Calculated properties

DFT-LDA gives Sn3Pb3S2Se4 (C2) (remark: doubtful: it includes the strain energy of another functional's geometry) an alloy formation enthalpy from the Immm parent compounds Pb3SSe2 and Sn3SSe2 of -0.671 meV atom⁻¹.